First-principles data

With DFT-r2SCAN, we obtain for Cs2Al2Si3O10 (space group Fdd2) a K0 of 31 GPa.
Calculations on ScAg3 (space group Pmmn) with DFT-r2SCAN yield a K0 of 99 GPa.
Calculations on LaBi2Cu2O4Te2 (space group I4/mmm) with r2SCAN+rVV10 yield a K0 of 66 GPa.
With r2SCAN+rVV10, we obtain for Sn3S4 (space group R-3m) a K0 of 42 GPa.
Calculations on LuNi5 (space group P6/mmm) with DFT-r2SCAN yield a K0 of 173 GPa.
Calculations on La3Pt (space group Pnma) with DFT-r2SCAN yield a K0 of 39 GPa.
With DFT-PBEsol, we obtain for WTa5Ti2 (space group P-4m2) a K0 of 199 GPa.
Calculations on Rh2InSn2 (space group P-3m1) with DFT-r2SCAN yield a K0 of 130 GPa.
Calculations on PNSe (space group I2_12_12_1) with DFT-PBEsol yield a K0 of 29 GPa.
With r2SCAN+rVV10, we obtain for Rb2RuCl4F2 (space group C2/m) a K0 of 16 GPa.
Calculations on HfPd6In (space group P4/mmm) with DFT-r2SCAN yield a K0 of 174 GPa.
Calculations on TaNb5Ru6 (space group Immm) with DFT-r2SCAN yield a K0 of 250 GPa.
With DFT-r2SCAN, we obtain for Y2PdSb2 (space group P6_3mc) a K0 of 79 GPa.
With r2SCAN+U, we obtain for Ca(VO)2(PO4)2 (space group Fdd2) a K0 of 124 GPa.
With r2SCAN+rVV10, we obtain for FeIn2Te4 (space group I-4) a K0 of 30 GPa.
With DFT-r2SCAN, we obtain for Ti6Ru3Os3AsP5 (space group P31m) a K0 of 237 GPa.